Computed values

LAK run on AlPdCaSi2 (#119) finished: unit cell volume (10 atoms) = 178.2 Å³
r2SCAN meta-GGA run on Sn2Pt9Ni (#123) finished: unit cell volume (Z = 1) = 188.5 Å³
optB88-vdW run on BaPbF6 (barium hexafluoroplumbate) (#166) finished: cell volume V (hexagonal axes, Z = 3) = 392.1 Å³
r2SCAN meta-GGA run on WNbTi2N2 (#99) finished: cell volume = 73.91 Å³, number of formula units Z = 1, volume per atom = 12.32 Å³
r2SCAN meta-GGA run on La4In2C (I41/amd) finished: unit cell volume = 813.7 Å³, number of atoms in the cell = 28
HSEsol run on SiB4Se4 (#82) finished: unit cell volume (18 atoms) = 269.5 Å³, volume per atom = 14.97 Å³
r2SCAN meta-GGA run on Cd3MgS3Se (#42) finished: cell volume = 1308 Å³, number of formula units Z = 8
PET-OMat-S (machine-learned potential) run on Hg2SeTe (#160) finished: unit cell volume (hexagonal axes, 12 atoms) = 406.8 Å³
r²SCAN+D3(BJ) run on Hg2MgTe3 (#9) finished: unit cell volume (Z = 4) = 821.9 Å³
DFT (PBEsol) run on ZrTiO4 (zirconium titanate) (#11) finished: cell volume (12 atoms) = 223.2 Å³
HSE06 hybrid DFT run on AgS2 (#205) finished: unit cell volume (Z = 4) = 239.6 Å³, volume per atom = 19.97 Å³
r2SCAN meta-GGA run on Al6Sr5 (#12) finished: conventional cell volume (Z = 2) = 714.6 Å³, volume per atom = 32.48 Å³